HfZrN2 (I4_1/amd, #141)
functional: r²SCAN
superconducting gap variation over the Fermi surface (r2SCAN): 41 %
clean-limit coherence length (r2SCAN): 58 nm
London magnetic penetration depth of the defect-free crystal: 32 nm
r2SCAN product λ⟨ω²⟩ of EPC constant and mean square phonon frequency: 1178 meV²
logarithmic average phonon frequency ω_log in r2SCAN: 26.2 meV